First-principles data

1. Cl6 Co1 K1 V1 [No. 5]: r2SCAN+U+rVV10 shifted to the HSE06 gap principal refractive index at 589 nm (axis inclined 18° to c) 1.76, index of refraction at 589 nm along a principal axis tilted 19° from a 1.80, refractive index at 589 nm for light polarized along b 1.81
2. Ba2 Bi4 Pt1 Rh1 [No. 38]: r2SCAN+rVV10 occupation n_5p per Ba atom 6.0, occupied Ba 5p band centre relative to E_F -13.99 eV, occupation n_4d per Rh atom 8.6, occupied Rh 4d band centre relative to E_F -2.25 eV, occupation n_5d per Pt atom 9.2, occupied Pt 5d band centre relative to E_F -3.27 eV
3. Cu1 Rh1 Zn2 [No. 123]: r2SCAN elastic stiffness C11 235 GPa, elastic stiffness C12 118 GPa, elastic stiffness C13 146 GPa, elastic stiffness C33 213 GPa, elastic stiffness C44 107 GPa, elastic stiffness C66 87.2 GPa
4. Co1 Nb1 Ru2 [No. 123]: r2SCAN bare Drude plasma energy 5.52 eV, first (lowest) plasmon energy 10.21 eV, total solar absorptance of an opaque surface 32 %, luminous transmittance T_lum for a 10 nm thin film 10 %, ⟨ε_2^inter⟩ (800–2500 nm) 57